Calculated properties

When Y8BiAs3Te4 in R-3m, rhombohedral is calculated with r2SCAN+rVV10, the dNN(Y–As) is 2.88 Å, the dNN(Y–Bi) is 3.02 Å and the dNN(Y–Te) is 3.04 Å. We ran r2SCAN on AgNi2Te3 in P-3m1, trigonal and found that its dNN(Ni–Te) is 2.48 Å and its dNN(Ag–Ni) is 2.74 Å. When TlSnPS4 in Pna2_1, orthorhombic is calculated with r2SCAN+rVV10, the dNN(P–S) is 2.03 Å, the dNN(Sn–S) is 2.69 Å and the dNN(Tl–S) is 3.10 Å. We ran r2SCAN on potassium hexafluorovanadate(V) (KVF6) in R-3, rhombohedral and found that its dNN(V–F) is 1.78 Å and its dNN(K–F) is 2.83 Å. We ran r2SCAN on Sr2NiRh3 in R-3m and found that its dNN(Ni–Rh) is 2.66 Å and its dNN(Sr–Rh) is 3.11 Å. We ran r2SCAN+rVV10 on tin sesquiselenide (Sn2Se3) in R-3m, rhombohedral and found that its dNN(Sn–Se) is 2.74 Å. When Mn2GaO4 in P4_122, tetragonal is calculated with r2SCAN+U, the dNN(Mn–O) is 1.94 Å and the dNN(Ga–O) is 1.95 Å. When Hf3IrCu2 in P-3m1, trigonal is calculated with r2SCAN, the dNN(Hf–Cu) is 2.72 Å and the dNN(Hf–Ir) is 2.80 Å. When Ba2SnTaO6 in I4/m, tetragonal is calculated with r2SCAN, the dNN(Ta–O) is 1.99 Å, the dNN(Sn–O) is 2.23 Å and the dNN(Ba–O) is 2.82 Å. When CoNiGa2 in P4/mmm, tetragonal is calculated with r2SCAN, the dNN(Co–Ga) is 2.49 Å and the dNN(Ni–Ga) is 2.49 Å. We ran r2SCAN on Lu2RuB6 in Pbam, orthorhombic and found that its dNN(B–B) is 1.72 Å, its dNN(Ru–B) is 2.31 Å and its dNN(Lu–B) is 2.54 Å. We ran r2SCAN on BaSb2B4O12 in C2/c, monoclinic and found that its dNN(B–O) is 1.36 Å, its dNN(Sb–O) is 1.94 Å and its dNN(Ba–O) is 2.81 Å. We ran r2SCAN on Na2NiH6 in Fm-3m and found that its dNN(Ni–H) is 1.49 Å and its dNN(Na–H) is 2.50 Å. We ran r2SCAN on hexagonal Ni2In and found that its dNN(Ni–In) is 2.46 Å and its dNN(Ni–Ni) is 2.59 Å. We ran r2SCAN+U on FeScF6 in Fm-3m and found that its dNN(Fe–F) is 1.93 Å and its dNN(Sc–F) is 2.01 Å. When CeMn4Al8 in I4/mmm, tetragonal is calculated with r2SCAN, the dNN(Mn–Mn) is 2.55 Å, the dNN(Mn–Al) is 2.59 Å and the dNN(Ce–Al) is 3.09 Å.